Calculated properties

the Bethe-Salpeter equation (on r2SCAN's bands) run on Sn2(BF4)F3 (P3m1) finished: binding energy of the lowest singlet exciton by the Bethe-Salpeter equation = 1.324 eV, height of the first bright exciton above the lowest singlet = 0.000 meV, total oscillator strength of the first bright exciton = 10.63 per nm³, best-polarised oscillator strength of the first bright exciton = 15.9 per nm³, height of the lowest singlet exciton above the lowest triplet = 1428.5 meV
the Bethe-Salpeter equation (on r2SCAN's bands) run on K2UO4 (I4/mmm) finished: binding energy of the lowest singlet exciton by the Bethe-Salpeter equation = 1.574 eV, height of the first bright exciton above the lowest singlet = 836 meV, total oscillator strength of the first bright exciton = 2.28 per nm³, height of the lowest singlet exciton above the lowest triplet = 634.7 meV
the Bethe-Salpeter equation (on r2SCAN's bands) run on cesium lanthanum titanium oxide CsLaTiO4 (No. 129) finished: binding energy of the lowest singlet exciton by the Bethe-Salpeter equation = 0.572 eV, height of the lowest singlet exciton above the lowest triplet = 6.3 meV
the Bethe-Salpeter equation (on r2SCAN's bands) run on cesium tin fluoride CsSnF3 (No. 160) finished: binding energy of the lowest singlet exciton by the Bethe-Salpeter equation = 0.703 eV, height of the first bright exciton above the lowest singlet = 0.000 meV, total oscillator strength of the first bright exciton = 3.40 per nm³, height of the lowest singlet exciton above the lowest triplet = 722.0 meV
the Bethe-Salpeter equation (on r2SCAN's bands) run on LiTaSiO5 (No. 14) finished: binding energy of the lowest singlet exciton by the Bethe-Salpeter equation = 1.125 eV, height of the first bright exciton above the lowest singlet = 339 meV, separation of the lowest singlet from the first that isn't dark = 118 meV, total oscillator strength of the first bright exciton = 0.18 per nm³, best-polarised oscillator strength of the first bright exciton = 0.5 per nm³, height of the lowest singlet exciton above the lowest triplet = 321.8 meV
the Bethe-Salpeter equation (on r2SCAN's bands) run on CaAl4O7 (R-3), gap: G0W0 finished: binding energy of the lowest singlet exciton by the Bethe-Salpeter equation = 1.045 eV, separation of the lowest singlet from the first that isn't dark = 0.000 meV, height of the lowest singlet exciton above the lowest triplet = 132.4 meV
the Bethe-Salpeter equation (on r2SCAN's bands) run on cesium palladium chloride Cs2PdCl4 (No. 123) finished: binding energy of the lowest singlet exciton by the Bethe-Salpeter equation = 2.789 eV, height of the first bright exciton above the lowest singlet = 1957 meV, separation of the lowest singlet from the first that isn't dark = 1953 meV, total oscillator strength of the first bright exciton = 0.17 per nm³, best-polarised oscillator strength of the first bright exciton = 0.2 per nm³, height of the lowest singlet exciton above the lowest triplet = 550.0 meV
the Bethe-Salpeter equation (on r2SCAN's bands) run on K3B6O10Br (No. 160), gap: G0W0 finished: binding energy of the lowest singlet exciton by the Bethe-Salpeter equation = 1.355 eV, height of the first bright exciton above the lowest singlet = 0.000 meV, separation of the lowest singlet from the first that isn't dark = 0.000 meV, total oscillator strength of the first bright exciton = 0.89 per nm³, best-polarised oscillator strength of the first bright exciton = 2.7 per nm³, height of the lowest singlet exciton above the lowest triplet = 296.9 meV
the Bethe-Salpeter equation (on r2SCAN's bands) run on ZnSeO3 (No. 62) finished: binding energy of the lowest singlet exciton by the Bethe-Salpeter equation = 0.639 eV, height of the first bright exciton above the lowest singlet = 103 meV, separation of the lowest singlet from the first that isn't dark = 103 meV, total oscillator strength of the first bright exciton = 0.25 per nm³, best-polarised oscillator strength of the first bright exciton = 0.8 per nm³, height of the lowest singlet exciton above the lowest triplet = 501.5 meV
the Bethe-Salpeter equation (on r2SCAN's bands) run on HgCrO4 (Cmcm) finished: binding energy of the lowest singlet exciton by the Bethe-Salpeter equation = 0.504 eV, height of the first bright exciton above the lowest singlet = 119 meV, separation of the lowest singlet from the first that isn't dark = 119 meV, total oscillator strength of the first bright exciton = 0.20 per nm³, best-polarised oscillator strength of the first bright exciton = 0.6 per nm³, height of the lowest singlet exciton above the lowest triplet = 290.4 meV
the Bethe-Salpeter equation (on r2SCAN's bands) run on Cs2HgP4O12 (No. 82), gap: G0W0 finished: binding energy of the lowest singlet exciton by the Bethe-Salpeter equation = 1.197 eV, separation of the lowest singlet from the first that isn't dark = 0.000 meV, height of the lowest singlet exciton above the lowest triplet = 758.5 meV
the Bethe-Salpeter equation (on r2SCAN's bands) run on rubidium tin bromide RbSnBr3 (No. 148) finished: binding energy of the lowest singlet exciton by the Bethe-Salpeter equation = 1.062 eV, height of the first bright exciton above the lowest singlet = 448 meV, total oscillator strength of the first bright exciton = 3.30 per nm³, height of the lowest singlet exciton above the lowest triplet = 495.1 meV
the Bethe-Salpeter equation (on r2SCAN's bands) run on LiBO2 (No. 33) finished: binding energy of the lowest singlet exciton by the Bethe-Salpeter equation = 1.419 eV, height of the first bright exciton above the lowest singlet = 201 meV, separation of the lowest singlet from the first that isn't dark = 201 meV, height of the lowest singlet exciton above the lowest triplet = 258.0 meV
the Bethe-Salpeter equation (on r2SCAN's bands) run on Li5ON (No. 160) finished: binding energy of the lowest singlet exciton by the Bethe-Salpeter equation = 0.338 eV, height of the first bright exciton above the lowest singlet = 0.000 meV, total oscillator strength of the first bright exciton = 0.75 per nm³, best-polarised oscillator strength of the first bright exciton = 1.1 per nm³, height of the lowest singlet exciton above the lowest triplet = 52.3 meV
the Bethe-Salpeter equation (on r2SCAN's bands) run on BaSiS3 (P-1) finished: binding energy of the lowest singlet exciton by the Bethe-Salpeter equation = 0.603 eV, separation of the lowest singlet from the first that isn't dark = 44 meV, height of the lowest singlet exciton above the lowest triplet = 190.0 meV
the Bethe-Salpeter equation (on r2SCAN's bands) run on aluminum nitride AlN (No. 194), gap: G0W0 finished: binding energy of the lowest singlet exciton by the Bethe-Salpeter equation = 0.182 eV, height of the first bright exciton above the lowest singlet = 0.000 meV, height of the lowest singlet exciton above the lowest triplet = 16.7 meV [measured: AlN (wurtzite, P63mc): exciton binding energy = 53 meV (polarization-resolved photoluminescence)]
the Bethe-Salpeter equation (on r2SCAN's bands) run on potassium yttrium oxide KYO2 (No. 194), gap: G0W0 finished: binding energy of the lowest singlet exciton by the Bethe-Salpeter equation = 0.843 eV, height of the first bright exciton above the lowest singlet = 67 meV, separation of the lowest singlet from the first that isn't dark = 67 meV, total oscillator strength of the first bright exciton = 5.33 per nm³, best-polarised oscillator strength of the first bright exciton = 8.0 per nm³, height of the lowest singlet exciton above the lowest triplet = 167.0 meV
the Bethe-Salpeter equation (on r2SCAN's bands) run on AlB4O6N (No. 186), gap: G0W0 finished: binding energy of the lowest singlet exciton by the Bethe-Salpeter equation = 0.894 eV, height of the first bright exciton above the lowest singlet = 411 meV, separation of the lowest singlet from the first that isn't dark = 6 meV, total oscillator strength of the first bright exciton = 0.38 per nm³, best-polarised oscillator strength of the first bright exciton = 0.6 per nm³, height of the lowest singlet exciton above the lowest triplet = 211.8 meV
the Bethe-Salpeter equation (on r2SCAN's bands) run on KAgO (I4/mmm) finished: binding energy of the lowest singlet exciton by the Bethe-Salpeter equation = 0.790 eV, height of the first bright exciton above the lowest singlet = 331 meV, separation of the lowest singlet from the first that isn't dark = 331 meV, total oscillator strength of the first bright exciton = 0.43 per nm³, best-polarised oscillator strength of the first bright exciton = 0.6 per nm³, height of the lowest singlet exciton above the lowest triplet = 231.7 meV
the Bethe-Salpeter equation (on r2SCAN's bands) run on Li2GeSiO4 (No. 8), gap: G0W0 finished: binding energy of the lowest singlet exciton by the Bethe-Salpeter equation = 1.377 eV, height of the first bright exciton above the lowest singlet = 0.000 meV, separation of the lowest singlet from the first that isn't dark = 0.000 meV, total oscillator strength of the first bright exciton = 2.22 per nm³, best-polarised oscillator strength of the first bright exciton = 6.7 per nm³, height of the lowest singlet exciton above the lowest triplet = 1291.1 meV
the Bethe-Salpeter equation (on r2SCAN's bands) run on Li2BeSiO4 (Pc), gap: G0W0 finished: binding energy of the lowest singlet exciton by the Bethe-Salpeter equation = 1.160 eV, separation of the lowest singlet from the first that isn't dark = 200 meV, height of the lowest singlet exciton above the lowest triplet = 220.8 meV
the Bethe-Salpeter equation (on r2SCAN's bands) run on CsTa(PO4)2 (No. 11), gap: G0W0 finished: binding energy of the lowest singlet exciton by the Bethe-Salpeter equation = 1.315 eV, height of the first bright exciton above the lowest singlet = 42 meV, separation of the lowest singlet from the first that isn't dark = 42 meV, total oscillator strength of the first bright exciton = 0.23 per nm³, best-polarised oscillator strength of the first bright exciton = 0.7 per nm³, height of the lowest singlet exciton above the lowest triplet = 272.9 meV
the Bethe-Salpeter equation (on r2SCAN's bands) run on Cs2PdCl2F2 (No. 65) finished: binding energy of the lowest singlet exciton by the Bethe-Salpeter equation = 3.095 eV, height of the first bright exciton above the lowest singlet = 2753 meV, separation of the lowest singlet from the first that isn't dark = 2470 meV, height of the lowest singlet exciton above the lowest triplet = 569.6 meV
the Bethe-Salpeter equation (on r2SCAN's bands) run on Cs2B4O7 (No. 2), gap: HSE06 finished: binding energy of the lowest singlet exciton by the Bethe-Salpeter equation = 1.282 eV, separation of the lowest singlet from the first that isn't dark = 0.000 meV, height of the lowest singlet exciton above the lowest triplet = 84.3 meV
the Bethe-Salpeter equation (on r2SCAN's bands) run on cesium indium oxide CsInO2 (No. 122) finished: binding energy of the lowest singlet exciton by the Bethe-Salpeter equation = 0.416 eV, height of the first bright exciton above the lowest singlet = 0.000 meV, total oscillator strength of the first bright exciton = 0.87 per nm³, height of the lowest singlet exciton above the lowest triplet = 105.6 meV
the Bethe-Salpeter equation (on r2SCAN's bands) run on Cs2CdTiSe4 (Fddd), gap: HSE06 finished: binding energy of the lowest singlet exciton by the Bethe-Salpeter equation = 1.306 eV, height of the first bright exciton above the lowest singlet = 360 meV, separation of the lowest singlet from the first that isn't dark = 347 meV, total oscillator strength of the first bright exciton = 0.44 per nm³, best-polarised oscillator strength of the first bright exciton = 1.3 per nm³, height of the lowest singlet exciton above the lowest triplet = 57.8 meV
the Bethe-Salpeter equation (on r2SCAN's bands) run on Ge2AsSeCl3 (No. 6) finished: binding energy of the lowest singlet exciton by the Bethe-Salpeter equation = 0.632 eV, height of the first bright exciton above the lowest singlet = 300 meV, height of the lowest singlet exciton above the lowest triplet = 359.2 meV
the Bethe-Salpeter equation (on r2SCAN's bands) run on rubidium zinc chloride Rb2ZnCl4 (No. 62) finished: binding energy of the lowest singlet exciton by the Bethe-Salpeter equation = 1.024 eV, height of the first bright exciton above the lowest singlet = 0.000 meV, separation of the lowest singlet from the first that isn't dark = 0.000 meV, total oscillator strength of the first bright exciton = 1.53 per nm³, best-polarised oscillator strength of the first bright exciton = 4.6 per nm³, height of the lowest singlet exciton above the lowest triplet = 387.1 meV
the Bethe-Salpeter equation (on r2SCAN's bands) run on Zn(OH)F (No. 160) finished: binding energy of the lowest singlet exciton by the Bethe-Salpeter equation = 0.823 eV, height of the first bright exciton above the lowest singlet = 0.000 meV, total oscillator strength of the first bright exciton = 0.68 per nm³, best-polarised oscillator strength of the first bright exciton = 1.0 per nm³, height of the lowest singlet exciton above the lowest triplet = 114.9 meV